Formula & Space group & Theory & B_0 [GPa] \\
\hline
TaNiAu2 & P4mm & r2SCAN & 181 \\
orthorhombic AsCoY₂ & Amm2 & r2SCAN & 82 \\